Q: What does DFT-PBEsol give for CoFe [Cmme] (remark: another spin order may be lower)?
A: The magnetic moment is 4.19 μB per formula unit.

Task: estimate the r2SCAN+rVV10 result for V3MoS8 [Cm].
Answer: magnetic moment 2.57 μB per formula unit